First-principles data

With HSEsol+SOC, we obtain for Pt3Al [I4/mcm] a cell volume V (Z = 4) of 228.5 Å³ and a volume per atom of 14.28 Å³.
With WC, we obtain for Hf<sub>2</sub>InC MAX phase a cell volume V of 138.6 Å³ and a number of atoms in the cell of 8.
With r2SCAN+D3(BJ), we obtain for CsPbIF2 [P4/mmm] a cell volume V (Z = 1) of 159.3 Å³.
Calculations on BSbO<sub>4</sub> [P3<sub>1</sub>21] with MACE-MPA-0 (machine-learned potential) yield a cell volume V (Z = 3) of 219.2 Å³.
With HSE06, we obtain for 9R-ZnS [R3m] a cell volume V (hexagonal axes, 18 atoms) of 358.2 Å³.
Calculations on SbGaCl<sub>6</sub> [R-3] with HSE06 yield a cell volume V (hexagonal axes) of 597.7 Å³ and a number of formula units Z of 3.
Calculations on PtRh<sub>2</sub>Cd [Cmmm] with HSE03 yield a cell volume V (Z = 2) of 121.2 Å³.
With r²SCAN, we obtain for trigonal Ni₂ZnGeSi [P3m1] a cell volume V (Z = 1) of 65.35 Å³ and a volume per atom of 13.07 Å³.
With r²SCAN, we obtain for ScZrGe [P-62m] a cell volume V (9 atoms) of 181.5 Å³.
Calculations on Hf<sub>2</sub>SiAs<sub>3</sub> [P-4m2] with SevenNet-0 (machine-learned potential) yield a cell volume V (6 atoms) of 110.5 Å³.
Calculations on NbTe<sub>5</sub> [Cmcm] with rev-vdW-DF2 yield a cell volume V of 745.4 Å³ and a number of formula units Z of 4.
Calculations on Pb<sub>5</sub>Si<sub>3</sub>Ge<sub>2</sub> [Cm] with r²SCAN yield a cell volume V of 606.6 Å³ and a number of atoms in the cell of 20.
Calculations on CoSbP [P21/c] with HSE06 yield a cell volume V (Z = 4) of 189.9 Å³.
Calculations on SrLa<sub>2</sub>TiO<sub>6</sub> [C2/m] with MACE-MPA-0+D3(BJ) (machine-learned potential) yield a cell volume V of 290.1 Å³ and a number of formula units Z of 2.
Calculations on Ti<sub>3</sub>SiC<sub>2</sub> [P6<sub>3</sub>/mmc] with SCAN yield a cell volume V (Z = 2) of 143.2 Å³ and a volume per atom of 11.93 Å³.
With rev-vdW-DF2, we obtain for InSb<sub>4</sub>S<sub>7</sub> [P-3m1] a cell volume V of 287.9 Å³ and a number of formula units Z of 1.